Simulation summary

compound & space group & system & method & remark & result \\
\hline
Pd20Sb7 & R-3 & - & DFT-r2SCAN & - & intraband plasma frequency 2.93 eV; Fermi velocity v_F (rms) 3.97 ×10⁵ m/s; interconnect figure of merit ρλ 24.3 ×10⁻¹⁶ Ω m²; minimum plasma frequency 2.51 eV; maximum Drude plasma frequency 3.12 eV; electrical resistivity times electron mean free path (ρ·λ) for transport along the best axis 22.0 ×10⁻¹⁶ Ω m² \\
K2Zn3SiAs4 & C222 & - & DFT-r2SCAN & - & ρ_calc 4.29 g/cm3; formation energy with respect to competing phases 30 meV/atom; cohesive energy 2.67 eV/atom \\
SrYHf2N4 & Imma & - & DFT-r2SCAN & - & reflectivity difference ΔR between polarisations at λ = 633 nm 3 points; ⟨ε_2^inter⟩ (λ = 800–2500 nm) 0.6; mean absorption cross section per unit volume of a small sphere in water at wavelengths from 700 to 1350 nm 32.7 μm² per μm³; mean absorption cross section per unit volume of a small sphere in water at wavelengths from 400 to 700 nm 5.2 μm² per μm³ \\
Ti3Ni4Sb4 & I-42m & at 300 K & DFT-r2SCAN & - & cutoff frequency for 50% of the phonon heat transport in 100 nm grains 72 cm⁻¹; cutoff frequency for 90% of the phonon heat transport in 100 nm grains 149 cm⁻¹ \\
ScVC2 & P63/mmc & - & DFT-r2SCAN & - & ω_max(Γ) without LO-TO splitting 778 cm⁻¹ \\
AsP & C2/m & Si on P's site & r²SCAN+rVV10 with HSE06 band edges & further charges may be stable & number of unpaired spins in charge state +1 0.00; number of unpaired spins in charge state 0 1 \\
MoRhPt & Imm2 & - & DFT-r2SCAN & - & real part of the dielectric function at 633 nm 2.5; absorptive part ε_2 of the complex permittivity for 633 nm light 47 \\
(100)-oriented La2Pt2In surface & P4/mbm & slab thickness = 3.9 Å & DFT-r2SCAN & - & ⟨d_NN⟩ 2.719 Å; slab thickness between the outermost nuclei 3.424 Å; minimum atomic pair distance r_min 2.604 Å \\
indium phosphide & - & pair made of a Mg-for-In substitution and H at an interstitial site & DFT-r2SCAN & - & binding energy E_b ((Mg_In–H_i)⁰ formed from Mg_In¹⁻ + H_i¹⁺, positive means attraction) 0.63 eV \\
PdPtBi2O8 & P2/m & +1% isotropic strain within the (100) plane & DFT-PBEsol & - & lattice parameter a 4.697 Å; length of lattice vector b 6.736 Å; c-axis length 4.892 Å; ρ_calc 9.093 g/cm3; ⟨d_NN⟩ 2.030 Å; minimum distance from O to its nearest neighbors 1.965 Å \\
Ba2LaMoO6 & P2_1/c & - & r²SCAN+U shifted to the HSE06 gap & - & index of refraction at 589 nm for light polarized perpendicular to the ab-plane 1.65; refractive index at 589 nm for light polarized along b 1.94; refractive index along the a axis at 589 nm 1.96 \\
ZrNbCu & P4/nmm & - & DFT-r2SCAN & - & magnetic moment 0.0 μB per atom \\
InGa4P4As & R3m & - & SG4 & doubtful: it includes the strain energy of another functional's geometry & heat of formation -0.3 eV/atom \\
NaCuHfSe3 & Pnma & - & Boltzmann equation in the hybrid HSE06 & - & relative weight of the Wigner coherence term in κ_lat at 300 K (BTE with the HSE06 hybrid functional) 13.00 %; avg. phonon linewidth/frequency (300 K, BTE, HSE06) 4.90 %; average lattice thermal conductivity at 300 K (HSE06) 1.26 W/(m·K) \\
(110)-oriented HfTi2Pt4Sb4 surface & I-42m & outermost layer HfPt2Sb2, subsurface Pt, from the bulk band edges & DFT-r2SCAN & - & surface ionization potential 4.8 eV \\
Y2MgAl & Fm-3m & - & DFT-r2SCAN & - & absorptive part of the interband relative permittivity at 0.5 eV 0.41; absorptive part of the interband relative permittivity at 0.75 eV 30; absorptive part of the interband relative permittivity at 1 eV 18; absorptive part of the interband relative permittivity at 1.25 eV 26; absorptive part of the interband relative permittivity at 1.5 eV 30; absorptive part of the interband relative permittivity at 2 eV 26 \\
Li3DyEr2Te6 & C2/m & - & r²SCAN+rVV10 shifted to the HSE06 gap & 4f levels left out & calculated excess of the optical onset over the energy gap 1.29 eV; E_onset (direct absorption, α = 10/μm) 2.95 eV; α_dir(589 nm) 0.00 per μm; maximum theoretical PV efficiency for a 0.5-micrometer-thick absorber (direct absorption only) 3.1 % \\
SrAu2 & Imma & - & DFT-r2SCAN & - & ρλ product along the least favorable axis 28.0 ×10⁻¹⁶ Ω m² \\
Li2PbPaBr8 & P-1 & - & DFT-HSE06 & - & calculated min. direct gap 3.22 eV \\
InTi5S8 & C2/m & - & DFT-r2SCAN & - & shortest Ti–S bond length 2.39 Å; shortest In–S bond length 3.36 Å \\
In2Al7 & P-31m & - & DFT-r2SCAN & - & density of electronic states g(E) within roughly 0.2 eV on either side of the Fermi level 0.351 states/eV per atom \\
potassium chlorite & Cmcm & - & DFT-r2SCAN & - & E_g (r2SCAN, no SOC) 2.63 eV \\
Sc4Mg3Ag3 & P4/mmm & - & DFT-r2SCAN & - & ρ_calc 4.57 g/cm3; formation energy with respect to competing phases 22 meV/atom; cohesive energy 3.14 eV/atom; DOS at E_F 0.35 per eV per atom \\
Na3Cu3Sb2 & R-3m & - & DFT-HSE06 & - & calculated min. direct gap 1.17 eV; calculated fundamental gap including spin–orbit effects 0.69 eV; calculated SOC-corrected minimum direct gap 1.03 eV \\